{"formula": "wolframite nickel tungstate", "xc": "r²SCAN", "remark": "the highest polar mode's", "TO phonon frequency at Γ [cm⁻¹]": 848}